Formula & Symmetry & Case & Theory & Remark & Result \\
\hline
orthorhombic magnesium germanium nitride & Pna2$_{1}$ & Ge–Mg antisite pair, charge: 0 & DFT (r2SCAN) & - & ΔE for site exchange of a nearby atom pair 2.10 eV \\
YPd$_{3}$(111)/WSe$_{2}$(0001) Schottky contact & - & - & r2SCAN+rVV10 with HSE06 band edges & this method failed a lab check: a barrier's change between two metals on one substrate & barrier height Φ$_{Bn}$ 0.476 eV; barrier height Φ$_{Bp}$ 0.940 eV \\
ordered Ge$_{0.4}$Si$_{0.6}$C & P1 & - & GFN1-xTB (tight binding) & - & mean density of states in a window of roughly ±0.4 eV centred on E$_{F}$ 0.148 states/eV per atom \\
Cs$_{2}$KScBi$_{2}$ & Ibam & - & r2SCAN+rVV10 & - & absolute value of the nuclear quadrupole coupling constant of potassium 4.10 MHz; highest pure quadrupole resonance frequency of potassium 2.08 MHz; EFG tensor eigenvalue V$_{zz}$ for Sc -1.80 ×10²¹ V/m²; electric field gradient asymmetry η at the scandium nucleus 0.03; absolute value of the nuclear quadrupole coupling constant of scandium 9.60 MHz; highest pure quadrupole resonance frequency of scandium 2.06 MHz \\